Calculated properties

r2SCAN gives cubic NdBa2SbO6 in Fm-3m a conventional cell volume of 636.0 Å³, a number of atoms in the cell of 40 and a volume per atom of 15.90 Å³.
r2SCAN+D3(BJ) gives monoclinic NbBiBa2O6 in C2/m a conventional cell volume of 312.5 Å³, a number of atoms in the cell of 20 and a volume per atom of 15.62 Å³.
MACE-MPA-0 (machine-learned potential) predicts that vacancy-ordered double perovskite PtRb2Cl6 has a conventional cell volume of 1113 Å³ and a number of atoms in the cell of 36.
r2SCAN+rVV10 predicts that orthorhombic BiSb2Se5 in Pnnm has a conventional cell volume of 887.0 Å³ and a number of formula units Z of 4.
r2SCAN gives trigonal RuAl35N36 in P3m1 a conventional cell volume of 753.8 Å³ and a number of formula units Z of 1.
LDA gives tetragonal Zn5SrBa4 in P4/mmm a conventional cell volume of 291.0 Å³ and a number of formula units Z of 1.
PBEsol gives orthorhombic Zn2GeO4 in Cmmm a conventional cell volume (Z = 2) of 146.2 Å³ and a volume per atom of 10.44 Å³.
PBEsol predicts that KInO2 in P63/mmc has a conventional cell volume (Z = 2) of 114.7 Å³.
PBEsol predicts that orthorhombic ordered Mg0.8Zn0.2O in Immm has a conventional cell volume (20 atoms) of 188.3 Å³.
PBEsol gives La3MgN in Pm-3m a conventional cell volume of 132.7 Å³ and a number of formula units Z of 1.
r2SCANh predicts that Ti2Ga in P63/mmc has a conventional cell volume of 97.08 Å³ and a number of formula units Z of 2.
r2SCAN predicts that ZnY2Se4 spinel has a conventional cell volume of 1499 Å³ and a number of atoms in the cell of 56.
rev-vdW-DF2 predicts that AgSn5Sb3P in R3m has a conventional cell volume (hexagonal axes) of 804.9 Å³ and a number of formula units Z of 3.
r2SCAN gives monoclinic HfIn2Cl2Br4 in C2/m a conventional cell volume of 565.4 Å³ and a number of atoms in the cell of 18.
MACE-MPA-0 (machine-learned potential) predicts that orthorhombic ordered Hf0.25Zr0.75O2 in C222 has a conventional cell volume (24 atoms) of 355.6 Å³.
r2SCAN+rVV10 predicts that rhombohedral MoO3 in R3c has a conventional cell volume (hexagonal axes, Z = 6) of 307.9 Å³.
SevenNet-l3i5 (machine-learned potential) gives tetragonal IrHf in P4/mmm a conventional cell volume of 35.11 Å³, a number of formula units Z of 1 and a volume per atom of 17.55 Å³.
GAM gives CaMg2Te3 in C2/m a conventional cell volume of 358.7 Å³, a number of formula units Z of 2 and a volume per atom of 29.89 Å³.
MACE-MPA-0 (machine-learned potential) predicts that rhombohedral CuGaInO4 in R3m has a conventional cell volume (hexagonal axes) of 252.9 Å³ and a number of atoms in the cell of 21.
PBEsol predicts that Fr2MgZnI6 in P-3m1 has a conventional cell volume of 394.0 Å³, a number of atoms in the cell of 10 and a volume per atom of 39.40 Å³.
r2SCAN predicts that monoclinic TaLaO4 has a conventional cell volume (24 atoms) of 328.0 Å³.
PBE predicts that Na2NiO2 in Immm has a conventional cell volume of 126.5 Å³ and a number of atoms in the cell of 10.
PBE predicts that tetragonal Cr2LaSi2 in I4/mmm has a conventional cell volume of 179.6 Å³ and a number of atoms in the cell of 10.
HSE06+D3(BJ) gives tetragonal Sc2OS2 in P4/nmm a conventional cell volume (Z = 2) of 165.5 Å³.
PET-OMAD-S (machine-learned potential) predicts that tetragonal Ta5Ti2 in I4/mmm has a conventional cell volume of 242.0 Å³, a number of formula units Z of 2 and a volume per atom of 17.29 Å³.
r2SCAN predicts that cubic Al3Cu3Ni2 in Pn-3m has a conventional cell volume of 191.5 Å³, a number of atoms in the cell of 16 and a volume per atom of 11.97 Å³.
r2SCAN gives monoclinic La4Si3GeO14 in Pm a conventional cell volume of 331.4 Å³, a number of formula units Z of 1 and a volume per atom of 15.06 Å³.
r2SCAN predicts that pyrochlore La2Hf2O7 in Fd-3m has a conventional cell volume of 1249 Å³ and a number of atoms in the cell of 88.
r2SCAN gives Ag3V(SO4)3 in P-1 a conventional cell volume of 484.5 Å³ and a number of atoms in the cell of 38.
PET-MAD-S 1.6 (machine-learned potential) gives orthorhombic Nb8C3N5 in Pmmm a conventional cell volume (Z = 1) of 177.1 Å³.
r2SCAN gives Ca2PtRh3 in R-3m a conventional cell volume (hexagonal axes) of 320.6 Å³, a number of atoms in the cell of 18 and a volume per atom of 17.81 Å³.
r2SCAN+D4 gives rhombohedral Ti2SbTe2 in R-3m a conventional cell volume (hexagonal axes) of 382.2 Å³ and a number of formula units Z of 3.